Computed values

Compound, Space group, Case, Method, Result
CoV2S6, C2/m, at 300 K, r2SCAN+rVV10, third- to second-order force ratio F_3/F_2 in percent at classical thermal displacements 15; % of heat-carrying phonon scattering from 4ph processes 4; percentage contribution of tunneling to thermal conductivity 1
Sr₂Mn₃(HPO₄)₂(PO₄)₂, No. 14, T/K = 300, r2SCAN+U, third- to second-order force ratio F_3/F_2 in percent at classical thermal displacements 14; % of heat-carrying phonon scattering from 4ph processes 18; percentage contribution of tunneling to thermal conductivity 51
Mg2CrV3O8, R-3, at 600 K, r2SCAN+U, third- to second-order force ratio F_3/F_2 in percent at classical thermal displacements 22; % of heat-carrying phonon scattering from 4ph processes 5; percentage contribution of tunneling to thermal conductivity 5
FeAlO(PO₄), No. 14, T/K = 300, r2SCAN+U, third- to second-order force ratio F_3/F_2 in percent at classical thermal displacements 13; % of heat-carrying phonon scattering from 4ph processes 12; percentage contribution of tunneling to thermal conductivity 6
Cu2WO4, P-1, at 300 K, r²SCAN, third- to second-order force ratio F_3/F_2 in percent at classical thermal displacements 18; percentage contribution of tunneling to thermal conductivity 30
BeS, No. 186, T/K = 300, r²SCAN, third- to second-order force ratio F_3/F_2 in percent at classical thermal displacements 15; % of heat-carrying phonon scattering from 4ph processes 4; percentage contribution of tunneling to thermal conductivity 2
eta2-CuAl, -, T/K = 300, r²SCAN, third- to second-order force ratio F_3/F_2 in percent at classical thermal displacements 18; % of heat-carrying phonon scattering from 4ph processes 5; percentage contribution of tunneling to thermal conductivity 5
half-Heusler ScPdSb, No. 216, T/K = 600, r²SCAN, third- to second-order force ratio F_3/F_2 in percent at classical thermal displacements 23; % of heat-carrying phonon scattering from 4ph processes 10; percentage contribution of tunneling to thermal conductivity 1